{"compound": "GaLuO3", "space_group": "C2/m", "method": "DFT-r2SCAN", "unit-cell volume (20 atoms) [Å³]": 241.8}